Simulation summary

formula  symmetry  functional  lowest direct exciton energy (G0W0+BSE) [eV]  computed exciton binding energy Eb accounted for in the optical band gap [eV]
rhombohedral Ca2Pt3O8  R-3m  G0W0 with the Bethe-Salpeter equation (from r²SCAN)  2.30  0.90